Calculated properties

crystal	space group	theory	result
ScTiC	F-43m	DFT-PBEsol	unit-cell volume 714.2 Å³; number of formula units Z 16
Au2Al	Fm-3m	DFT-PBEsol	unit cell volume 217.0 Å³; number of atoms in the cell 12; volume per atom 18.08 Å³
VNb2WSe8	Pmm2	HSE06+D3(BJ)	volume of the unit cell (12 atoms) 238.2 Å³
NaTl-type LiZn	Fd-3m	DFT-r2SCAN	unit-cell volume 226.5 Å³; number of atoms in the cell 16
Ca2HgSn	Fm-3m	AM05	unit-cell volume (16 atoms) 434.9 Å³
ordered AlSe0.5S0.5	R3m	r²SCAN+D3(BJ)	conventional cell volume (hexagonal axes, 12 atoms) 278.3 Å³; volume per atom 23.19 Å³
Ba2Ag2Cu2SeS3	Cm	DFT-PBEsol	volume of the unit cell 430.5 Å³; number of formula units Z 2
double perovskite Cs2NaYI6	Fm-3m	DFT-r2SCAN	unit cell volume 1845 Å³; number of atoms in the cell 40
Ga3Sb2As	I-4m2	rSCAN	cell volume V (12 atoms) 320.8 Å³
Cd3HgSe4	Pmm2	DFT-HSE06	unit-cell volume 233.2 Å³; number of formula units Z 1
Na2ScPS4	P2/m	MACE-MPA-0 (machine-learned potential)	unit cell volume 159.0 Å³; number of formula units Z 1
Nb2O5	I4/mmm	MACE-MPA-0 (machine-learned potential)	unit cell volume (Z = 2) 272.3 Å³; volume per atom 19.45 Å³
K2HfH2F4	Amm2	DFT (LDA)	cell volume (Z = 2) 217.4 Å³; volume per atom 12.08 Å³
VCo4Al5	P4/mmm	DFT-r2SCAN	volume of the unit cell 118.3 Å³; number of formula units Z 1; volume per atom 11.83 Å³
Pt3ZnO6	Cmmm	DFT-r2SCAN	volume of the conventional unit cell (Z = 2) 224.3 Å³
ZnIn2SnN4	I-4	DFT (LDA)	unit cell volume (16 atoms) 225.9 Å³